DFT results

Hg3PuSe2Cl6 (space group C2/m)
functional: r²SCAN+rVV10
hole mass (at 15° from the normal to the bc plane): 0.98 m_e
hole mass (along b): 2.9 m_e
hole mass (at 15° from c): 3.3 m_e

orthorhombic CH10AlFN2O6P2 (space group Cmcm), S_F defect
functional: r²SCAN+rVV10 with HSE06 band edges
zero phonon line (electron capture at charge 0): 3.69 eV

monoclinic RuPS (space group P21/c), H_i defect, at the chemical potential limit most favorable to the defect
functional: r²SCAN with HSE06 band edges
formation energy with Fermi level in mid gap: 1.54 eV

tetragonal Sr2GaNbO6 (space group I4/m), Ga_Sr defect, at the chemical potential limit most favorable to the defect
functional: r²SCAN with HSE06 band edges
formation energy with Fermi level in mid gap: 1.75 eV